DFT results

Formula & Symmetry & Functional & Remark & Result \\
\hline
tetragonal Pb2HfZrO6 & I4mm, #107 & MACE-MPA-0+D3(BJ) (machine-learned potential) & - & unit-cell volume (20 atoms) 292.2 Å³ \\
delafossite ScCuO2 & R-3m, #166 & vdW-DF3-opt1 & - & conventional cell volume (hexagonal axes, 12 atoms) 151.1 Å³ \\
tetragonal NaBa2SbO & P4/mmm, #123 & MACE-MPA-0+D3(BJ) (machine-learned potential) & - & unit-cell volume 141.3 Å³; number of atoms in the cell 5 \\
monoclinic Mg2Ge2PSb3 & C2, #5 & PET-OMAD-S (machine-learned potential) & - & cell volume 454.4 Å³; number of atoms in the cell 16; volume per atom 28.40 Å³ \\
Pt2Cu5Ni & I4/mmm & DFT (r2SCAN) & - & cell volume 197.9 Å³; number of formula units Z 2 \\
orthorhombic Mn2CrO4 & Imma, #74 & r2SCAN+U & - & conventional cell volume 307.2 Å³; number of formula units Z 4 \\
trigonal Li4MnOBr4 & P3m1, #156 & DFT (r2SCAN) & - & volume of the unit cell 374.0 Å³; number of formula units Z 2 \\
tetragonal TiVPd8 & P4/m, #83 & HSEsol & - & cell volume (10 atoms) 144.3 Å³; volume per atom 14.43 Å³ \\
trigonal Mo4SeTe7 & P3m1, #156 & DFT-LDA & - & unit-cell volume 277.4 Å³; number of atoms in the cell 12 \\
tetragonal Bi2O2Te (bismuth oxytelluride) & I4/mmm, #139 & DFT (PBE) & - & cell volume (Z = 2) 211.9 Å³ \\
cubic Be6Mn8Si6O24SeS & P23, #195 & PET-OMat-S (machine-learned potential) & not the ground state & volume of the unit cell 596.9 Å³; number of atoms in the cell 46 \\
tetragonal Ra2BaAu2 & P4/mbm, #127 & DFT (r2SCAN) & - & volume of the unit cell 395.5 Å³; number of atoms in the cell 10; volume per atom 39.55 Å³ \\
η-AuSn4 & Ccce & DFT (PBE) & - & unit cell volume 533.6 Å³; number of atoms in the cell 20 \\
Y2RhIrSi4 & Amm2 & DFT (r2SCAN) & - & unit-cell volume 284.5 Å³; number of atoms in the cell 16 \\
tetragonal Pd2Ni2Al & I4/mmm, #139 & DFT (PBEsol) & - & unit cell volume (10 atoms) 126.7 Å³ \\
MoRuSi & P-6m2 & DFT (PBEsol) & - & unit-cell volume (3 atoms) 41.15 Å³ \\